compound & symmetry & theory & unit-cell volume (Z = 2) [Å³] \\
\hline
KGeP & P63mc & r2SCAN & 151.6 \\
BaTe3 & P-421m & r2SCAN & 289.7 \\